Task: estimate the r²SCAN+U result for KRaUO4 (I4mm).
Answer: magnetic moment 0.00 μB per formula unit

Q: What does SCAN+rVV10 give for Fe5CoPd4 (Cmmm) (remark: another spin order may be lower)?
A: The magnetic moment is 18.13 μB per formula unit.

Q: What does r²SCAN+rVV10 give for NaBeN (P-6m2)?
A: The magnetic moment is 0.00 μB per formula unit.

Task: estimate the PBEsol result for ScTiFe3Re (R3m) (remark: not the ground state).
Answer: magnetic moment 1.98 μB per formula unit

Task: estimate the r2SCAN result for V4RuC3 (R-3m).
Answer: magnetic moment 0.00 μB per formula unit

Task: estimate the HSE06 result for Gd3YO4F4 (Cm) (remark: another spin order may be lower).
Answer: magnetic moment 21.0 μB per formula unit

Q: What does rev-vdW-DF2 give for Sr2Bi (I4/mmm)?
A: The magnetic moment is 0.00 μB per formula unit.

Task: estimate the r²SCAN+rVV10 result for In3P2 (Cm).
Answer: magnetic moment 0.00 μB per formula unit

Task: estimate the r2SCAN result for NaCdP (P63/mmc).
Answer: magnetic moment 0.00 μB per formula unit

Task: estimate the r2SCAN result for UCoAl (P-62m).
Answer: magnetic moment 1.66 μB per formula unit

Q: What does optB86b-vdW give for ScOI (P4/nmm)?
A: The magnetic moment is 0.00 μB per formula unit.

Task: estimate the r2SCAN result for Zr6Sn2Si (P-62m).
Answer: magnetic moment 0.00 μB per formula unit